First-principles data

compound, symmetry, case, theory, remark, result
V3B4, Immm, (110) surface, r²SCAN, -, surface energy 3.2 J m⁻²
SrPbLa2Ni2Ru2O12, R3, -, r²SCAN, -, V/N 12 A^3/atom
Si2S3, "R-3, no. 148", -, optB86b-vdW, -, interlayer sliding barrier 1.21 meV/Å²
HgZn3S4, "Pmn2_1, no. 31", (110)-oriented surface, r²SCAN, -, surface energy 0.4 J m⁻²
Heusler Ru2MnGa, "Fm-3m, no. 225", -, PBEsol, not the ground state, lowest q = 0 optical phonon frequency ν_opt (minus sign if imaginary) 227.9 cm-1
Ti35N36, "P2/m, no. 10", -, r²SCAN, -, net magnetic moment μ 0.0 μB per atom
SrLa2WO7, "P2_1/c, no. 14", -, r²SCAN, -, Fröhlich polaron constant α of conduction electrons 4.60; electron polaron binding energy 307 meV; average energy of the polar longitudinal-optic modes 62 meV
Sr2YAg5S6, "C2/m, no. 12", "point defect v_S, Wyckoff position 4i (0.16, 0, 0.11)", DD-RSH-CAM, -, (0/2+) transition level above the valence band 0.92 eV; (0/2+) transition level below the conduction band 1.83 eV; acceptor ionization energy (-/0) 2.63 eV; (-/0) acceptor level below the conduction band 0.13 eV
Rb4Mn3F10, I4/mmm, -, r2SCAN+U shifted to the HSE06 gap, -, "E_onset (direct absorption, α = 1/μm) 6.71 eV; calculated onset–gap separation (E_onset − E_gap) 1.51 eV; E_onset (direct absorption, α = 10/μm) 7.74 eV; direct absorption coefficient at 589 nm 0.00 per μm; maximum theoretical PV efficiency for a 0.5-micrometer-thick absorber (direct absorption only) 0.0 %"
BaLaCl5, "C2/c, no. 15", -, r2SCAN+rVV10, -, unsigned quadrupole coupling constant (QCC) of La 39.6 MHz; highest NQR transition frequency for La 8.31 MHz
C15b MgCu4Sn, -, n-type conduction, HSE06+SOC, -, "Seebeck coefficient (1e+18 cm⁻³ doping, 300 K) 6 μV/K; Seebeck coefficient (1e+19 cm⁻³ doping, 300 K) 6 μV/K; Seebeck coefficient (1e+20 cm⁻³ doping, 300 K) 6 μV/K; Seebeck coefficient (1e+21 cm⁻³ doping, 300 K) 3 μV/K"
ScAl, "Pbam, no. 55", -, r²SCAN, -, formation energy -0.5 eV/atom